r2SCAN predicts that Al2Ga3Y2 [Cmcm, no. 63] has an interband ε2 (3 eV) of 16 and an interband ε2 (5 eV) of 7.4.

r2SCAN predicts that SnNb4C2Se [P-6m2, no. 187] has an interband ε2 (0.5 eV) of 51, an interband ε2 (0.75 eV) of 42, an interband ε2 (1 eV) of 48, an interband ε2 (1.25 eV) of 34, an interband ε2 (1.5 eV) of 31 and an interband ε2 (2 eV) of 18.

r2SCAN+rVV10 gives SbTeSe3 [P21/m] an interband ε2 (3 eV) of 18 and an interband ε2 (5 eV) of 6.1.

r2SCAN gives TiNb2Au [P4/mmm] an interband ε2 (0.5 eV) of 104, an interband ε2 (0.75 eV) of 73, an interband ε2 (1 eV) of 49, an interband ε2 (1.25 eV) of 36, an interband ε2 (1.5 eV) of 30 and an interband ε2 (2 eV) of 23.